r²SCAN+U predicts that Ga₂VMoO₆ in C2/c (at 600 K) has a lattice thermal conductivity of 6.0 W/mK, a κ_lat without phonon-isotope scattering of 6.0 W/mK, a lattice contribution to the thermal conductivity with 100 nm grains of 4.2 W/mK, a lattice contribution to the thermal diffusivity of 1.9 mm²/s, a CV of 3.08 MJ/(m³ K) and a heat-capacity-weighted relative anharmonic linewidth (% of phonon frequency) of 2.4.
r²SCAN+rVV10 predicts that Nb₂PdSe₂S₄ in C2/m (at 600 K) has a κL,a of 1.3 W/mK, a κL,b of 13 W/mK and a κ_lat (c axis) of 5.6 W/mK.
r²SCAN gives cubic perovskite barium ruthenium trioxide in Pm3̄m (at 600 K) (remark: metallic, and in good metals electrons carry most of the heat; the lattice part leaves out scattering by electrons, so may be too high) a lattice thermal conductivity of 3.5 W/mK, a κ_lat without phonon-isotope scattering of 3.6 W/mK, a lattice contribution to the thermal conductivity with 100 nm grains of 3.0 W/mK, a lattice contribution to the thermal diffusivity of 1.2 mm²/s, a CV of 3.05 MJ/(m³ K) and a heat-capacity-weighted relative anharmonic linewidth (% of phonon frequency) of 6.8.
r²SCAN predicts that Ba4Ir3NbO12 in R-3m (at 600 K) has a κL,a of 2.1 W/mK, a κL,b of 2.1 W/mK and a κ_lat (c axis) of 2.9 W/mK.
r²SCAN gives Tb₃ONSe₂ in C2/m (at 600 K) a lattice thermal conductivity of 2.1 W/mK, a κ_lat without phonon-isotope scattering of 2.1 W/mK, a lattice contribution to the thermal conductivity with 100 nm grains of 1.7 W/mK, a lattice contribution to the thermal diffusivity of 1.1 mm²/s, a CV of 1.91 MJ/(m³ K) and a heat-capacity-weighted relative anharmonic linewidth (% of phonon frequency) of 2.7.
r²SCAN gives Y₂O₂(CN₂) (yttrium dioxymonocyanamide) in P3̄m1 (at 300 K) a lattice thermal conductivity of 9.6 W/mK, a κ_lat without phonon-isotope scattering of 9.6 W/mK, a lattice contribution to the thermal conductivity with 100 nm grains of 7.1 W/mK, a lattice contribution to the thermal diffusivity of 4.5 mm²/s, a CV of 2.15 MJ/(m³ K) and a heat-capacity-weighted relative anharmonic linewidth (% of phonon frequency) of 1.8.
r²SCAN+rVV10 predicts that BeTe (beryllium telluride) in R3̄m (at 600 K) has a κL,a of 13 W/mK, a κL,b of 13 W/mK and a κ_lat (c axis) of 1.0 W/mK.
r²SCAN gives SrWON₂ in Pca2₁ (at 600 K) a κL,a of 3.6 W/mK, a κL,b of 3.4 W/mK and a κ_lat (c axis) of 2.9 W/mK.